Calculated properties

compound  symmetry  system  theory  VBM depth below vacuum [eV]
thortveitite (Sc₂Si₂O₇)  C2/m  (110) surface  r²SCAN  7.48
BaMnO2Se  Cmcm  (131) surface, ending in MnO over O, from the bulk band edges  HSE  5.44
double perovskite LiLa₂SbO₆ (10-1)  -  outermost layer O, subsurface O and O, from the bulk band edges  HSE  7.20
AgS₂O₆F₂ (100)  P2₁/c  outermost layer O, subsurface SOF, from the bulk band edges  HSE  9.64